PBEsol predicts that cubic Mg2NiLi in Fm-3m, cubic has a unit cell volume (Z = 4) of 248.7 Å³. r2SCAN+rVV10 predicts that rhombohedral Ru2Se3S in R-3, rhombohedral has a unit cell volume (hexagonal axes) of 608.8 Å³ and a number of atoms in the cell of 36.